Calculated properties

When LaPdGe2Si (I4mm) is calculated with PET-MAD-S 1.6 (machine-learned potential), the softest optical mode frequency at q = 0 (negative if unstable) is 90.44 cm⁻¹.